{"formula": "CuSnP", "sg": "Pnma", "xc": "r2SCAN+rVV10", "volume of the unit cell [Å³]": 235.6, "number of formula units Z": 4}
{"formula": "trigonal Ni₂Ga₂Al", "sg": "P3̄m1", "xc": "HSE06", "volume of the unit cell (Z = 1) [Å³]": 67.75}
{"formula": "monoclinic CuCdAlS₃", "sg": "Cm", "xc": "PET-OMAD-S (machine-learned potential)", "volume of the unit cell (Z = 2) [Å³]": 240.4}
{"formula": "tetragonal HfTi₃S₈", "sg": "P4̄m2", "xc": "GFN1-xTB (tight binding)", "volume of the unit cell [Å³]": 214.0, "number of formula units Z": 1, "volume per atom [Å³]": 17.83}
{"formula": "monoclinic LiPr₂NbO₆", "sg": "P2₁/c", "xc": "r2SCAN", "volume of the unit cell [Å³]": 253.8, "number of atoms in the cell": 20}
{"formula": "cubic Pb₃CdTe₄", "sg": "P4̄3m", "xc": "r2SCAN", "volume of the unit cell (8 atoms) [Å³]": 358.6}
{"formula": "delafossite copper aluminum dioxide", "sg": "R3̄m", "xc": "PET-OMat-S (machine-learned potential)", "volume of the unit cell (hexagonal axes, 12 atoms) [Å³]": 122.4}
{"formula": "monoclinic Ca₃Pd₄Ga₇", "sg": "C2/m", "xc": "r2SCAN", "volume of the unit cell (28 atoms) [Å³]": 517.7}